DFT results

Formula	Space group	Method	Remark	Net magnetic moment [μB/formula unit]
orthorhombic HfNb8Mo7O32	Fmm2	r2SCAN+U	-	3.40
hexagonal Ti3Co3SiGe2	P-6	PBE	another spin order may be lower	0.52